First-principles data

[r²SCAN] gadolinium molybdate (Gd2Mo3O12) [C2/c], neutral molybdenum vacancy (V_{Mo}), 4e site (0, 0.88, 0.25), under Mo-rich conditions: ΔE_f = 11.47 eV
[r2SCAN+rVV10] Cu2Al2Te3Se [C2], neutral Te vacancy, site 4c at 0.25 0.74 0.76, Te-rich: ΔE_f = 3.03 eV
[r²SCAN] Ca2FeAlPO3 [P4/nmm], neutral iron vacancy (V_{Fe}), Fe-rich growth conditions: ΔE_f = 1.15 eV
[HSE06] CuMnSeTe [Cm], neutral selenium interstitial (Se_{i}), 32 atoms per supercell, pure elements as reference (remark: doubtful: it includes the strain energy of another functional's geometry): ΔE_f = 1.17 eV
[LDA] MnIrCoAl intermetallic [F-43m], neutral iridium vacancy (V_{Ir}), 32 atoms per supercell, pure elements as reference (remark: doubtful: it includes the strain energy of another functional's geometry): ΔE_f = 2.15 eV
[HSE06] BaMg4In8 [C2/m], neutral Mg vacancy, 26-atom cell, from the pure elements (remark: doubtful: it includes the strain energy of another functional's geometry): ΔE_f = 0.53 eV
[r²SCAN] Lu4Hf3O12 [P-1], neutral Lu vacancy, site 2i at 0.31 0.13 0.61, Lu-rich: ΔE_f = 14.03 eV
[HSE06] tin mercury selenide (Sn5HgSe6) [C2/m], neutral selenium vacancy (V_{Se}) (site 1 of 2), 36 atoms per supercell, pure elements as reference (remark: doubtful: it includes the strain energy of another functional's geometry): ΔE_f = 0.18 eV